{"formula": "MnInBr3", "sg": "Pnma", "xc": "r2SCAN+U+rVV10", "unit-cell volume [Å³]": 565.6, "number of formula units Z": 4}
{"formula": "silver gallium sulfide", "sg": "P3m1", "xc": "r²SCAN", "unit-cell volume (4 atoms) [Å³]": 75.38}
{"formula": "TaVO5", "sg": "I4mm", "xc": "GGA-PBEsol", "unit-cell volume (14 atoms) [Å³]": 238.5, "volume per atom [Å³]": 17.03}
{"formula": "YGaAlN3", "sg": "P3m1", "xc": "GGA-PBEsol", "unit-cell volume (6 atoms) [Å³]": 78.46}
{"formula": "YCoSn", "sg": "Pnma", "xc": "r2SCAN+rVV10", "unit-cell volume (Z = 4) [Å³]": 238.1}
{"formula": "InGaS2", "sg": "P-6m2", "xc": "PBE+D3(BJ)", "unit-cell volume [Å³]": 190.0, "number of formula units Z": 2}
{"formula": "MgSi10C10", "sg": "R3m", "xc": "HSE", "unit-cell volume (hexagonal axes) [Å³]": 661.5, "number of formula units Z": 3}
{"formula": "CoAl2", "sg": "I4/mmm", "xc": "GGA-PBEsol", "unit-cell volume [Å³]": 75.33, "number of atoms in the cell": 6, "volume per atom [Å³]": 12.56}
{"formula": "Ta2MoSi", "sg": "Ama2", "xc": "PET-MAD-S 1.6 (machine-learned potential)", "unit-cell volume (Z = 4) [Å³]": 253.1}
{"formula": "Fe2Be", "sg": "I4/mcm", "xc": "r²SCAN", "unit-cell volume [Å³]": 122.4, "number of formula units Z": 4, "volume per atom [Å³]": 10.20}
{"formula": "DyCuPb", "sg": "P4/nmm", "xc": "PET-OMat-S (machine-learned potential)", "unit-cell volume (6 atoms) [Å³]": 156.3}
{"formula": "PtSeS", "sg": "P2/m", "xc": "rVV10", "unit-cell volume (12 atoms) [Å³]": 255.7}
{"formula": "CuHgS2", "sg": "P-6m2", "xc": "PBE+D3(BJ)", "unit-cell volume [Å³]": 254.2, "number of atoms in the cell": 12}
{"formula": "TaGaP", "sg": "P-62m", "xc": "GGA-PBEsol", "unit-cell volume [Å³]": 138.5, "number of atoms in the cell": 9, "volume per atom [Å³]": 15.39}
{"formula": "GaSi2VO8", "sg": "I-4m2", "xc": "LDA", "unit-cell volume (24 atoms) [Å³]": 220.0}
{"formula": "Cu2MnSiSe2Te2", "sg": "Fmm2", "xc": "PET-OMat-S+D3(BJ) (machine-learned potential)", "unit-cell volume (32 atoms) [Å³]": 753.0}